First-principles data

Crystal	Symmetry	Theory	Energy above this phase of the lowest-lying other polymorph found by crystal structure prediction (both optimised with a machine-learned force field) [meV atom⁻¹]
tetragonal Co4Ge	#87	a learned potential	-50